{"compound": "strontium hydroxide", "space_group": "Cmc21, No. 36", "method": "r2SCAN+rVV10", "magnetic moment [μB per formula unit]": 0.00}
{"compound": "Ni9AgAu2C3", "space_group": "P-3m1", "method": "optPBE-vdW", "remark": "another spin order may be lower", "magnetic moment [μB per formula unit]": 1.87}
{"compound": "Heusler YCu2In", "space_group": "Fm-3m", "method": "DFT (PBE)", "magnetic moment [μB per formula unit]": 0.00}
{"compound": "ZrCrN2", "space_group": "P-6, No. 174", "method": "DFT (PBEsol)", "remark": "doubtful", "magnetic moment [μB per formula unit]": 0.42}
{"compound": "LaSbBr6", "space_group": "P3, No. 143", "method": "r2SCAN meta-GGA", "magnetic moment [μB per formula unit]": 0.00}
{"compound": "Ti5CuSn3", "space_group": "P63/mcm, No. 193", "method": "r2SCAN+rVV10", "magnetic moment [μB per formula unit]": 2.32}
{"compound": "Cu4B12S7", "space_group": "I41, No. 80", "method": "r2SCANh", "magnetic moment [μB per formula unit]": 0.00}
{"compound": "FeMn2CoAl2", "space_group": "I4/mmm, No. 139", "method": "PBEsol+SOC", "remark": "another spin order may be lower", "magnetic moment [μB per formula unit]": 8.25}
{"compound": "NbTe5", "space_group": "Cmcm, No. 63", "method": "vdW-DF-cx", "magnetic moment [μB per formula unit]": 0.00}
{"compound": "Pb2ZrO6", "space_group": "P21/c, No. 14", "method": "r2SCAN meta-GGA", "magnetic moment [μB per formula unit]": 0.00}
{"compound": "melilite-type Ba2CuGe2O7", "method": "r2SCAN meta-GGA", "magnetic moment [μB per formula unit]": 0.00}
{"compound": "SnB2O3F2", "space_group": "P31m, No. 157", "method": "r2SCAN+rVV10", "magnetic moment [μB per formula unit]": 0.00}